Task: estimate the r2SCAN + spin-orbit coupling result for p-type carriers in Ag2BeSiS4 (No. 82).
Answer: absolute Seebeck coefficient S(T = 600 K) at doping level N = 1e+18 cm⁻³ 766 μV/K, absolute Seebeck coefficient S(T = 600 K) at doping level N = 1e+19 cm⁻³ 568 μV/K, absolute Seebeck coefficient S(T = 600 K) at doping level N = 1e+20 cm⁻³ 371 μV/K and absolute Seebeck coefficient S(T = 600 K) at doping level N = 1e+21 cm⁻³ 186 μV/K

Task: estimate the r2SCAN + spin-orbit coupling result for electron transport in rhombohedral SnZnSbAs (R3m, no. 160) (remark: The undoped crystal's own electrons and holes change the coefficient by 10 μV/K or more up to 10¹⁹ per cm³ at 300 K, up to 10¹⁹ at 600 K and up to 10²⁰ at 900 K, and the second set's often at heavier doping and lower temperature too. Those values hang on the overlap, and on giving electrons and holes the same relaxation time. r2SCAN can close a real gap. HSE06 gives these bands a gap of 0.24 eV).
Answer: absolute Seebeck coefficient S(T = 600 K) at doping level N = 1e+18 cm⁻³ -67 μV/K, absolute Seebeck coefficient S(T = 600 K) at doping level N = 1e+19 cm⁻³ -106 μV/K and absolute Seebeck coefficient S(T = 600 K) at doping level N = 1e+20 cm⁻³ -119 μV/K